First-principles data

NbMoTi<sub>2</sub>Si<sub>4</sub> (niobium molybdenum titanium silicide) (Pmm2, no. 25) / DFT-PBEsol / conventional cell volume: 117.2 Å³ / number of atoms in the cell: 8
cubic KAlO<sub>2</sub> / DFT-r2SCAN / conventional cell volume: 508.2 Å³ / number of atoms in the cell: 32 / volume per atom: 15.88 Å³
GeSe<sub>2</sub> (I4<sub>1</sub>/amd, no. 141) / DFT (LDA) / conventional cell volume (Z = 4): 255.7 Å³
CuSO<sub>4</sub> (P2<sub>1</sub>/m, no. 11) / PET-OMat-S+D3(BJ) (machine-learned potential) (remark: not the ground state) / conventional cell volume (12 atoms): 154.8 Å³
MgCuP (magnesium copper phosphide) (P4/nmm, no. 129) / PET-OMAD-S (machine-learned potential) / conventional cell volume: 88.51 Å³ / number of formula units Z: 2
TlAlSe<sub>2</sub> (thallium aluminum selenide) (I4/mcm, no. 140) / PET-OMat-S (machine-learned potential) / conventional cell volume (Z = 4): 439.5 Å³
Si<sub>2</sub>CGe (Pmn2<sub>1</sub>, no. 31) / PET-MAD-S 1.6 (machine-learned potential) / conventional cell volume (Z = 2): 118.8 Å³
intermetallic Ru<sub>5</sub>Mo<sub>3</sub> (P4/mmm, no. 123) / AM05 / conventional cell volume (Z = 1): 115.3 Å³ / volume per atom: 14.41 Å³
InAl3N2P2 (Cm) / DFT-PBEsol / conventional cell volume: 251.8 Å³ / number of atoms in the cell: 16
rock-salt YS (Fm-3m) / DFT (LDA) / conventional cell volume (Z = 4): 159.0 Å³ / volume per atom: 19.88 Å³
Sc<sub>2</sub>Hf<sub>8</sub>Sn<sub>2</sub>N<sub>9</sub> (scandium hafnium tin nitride) (R-3m, no. 166) / DFT-r2SCAN / conventional cell volume (hexagonal axes): 829.7 Å³ / number of formula units Z: 3
ordered Hg<sub>0.25</sub>Mg<sub>0.75</sub>Te (Pmm2, no. 25) / DFT-HSE06 / conventional cell volume (8 atoms): 272.7 Å³
ordered In<sub>0.25</sub>Ga<sub>0.75</sub>N (I-42m, no. 121) / PET-OMAD-S (machine-learned potential) / conventional cell volume (16 atoms): 197.2 Å³ / volume per atom: 12.32 Å³
GaAl3 (R-3m) / DFT-r2SCAN / conventional cell volume (hexagonal axes): 194.3 Å³ / number of atoms in the cell: 12 / volume per atom: 16.19 Å³
ordered Hf<sub>0.5</sub>Zr<sub>0.5</sub>O<sub>2</sub> (P-4m2, no. 115) / DFT-PBEsol / conventional cell volume (6 atoms): 65.66 Å³
CaGaAlS<sub>4</sub> (calcium gallium aluminum sulfide) (Cmcm, no. 63) / DFT-r2SCAN / conventional cell volume: 637.8 Å³ / number of atoms in the cell: 28 / volume per atom: 22.78 Å³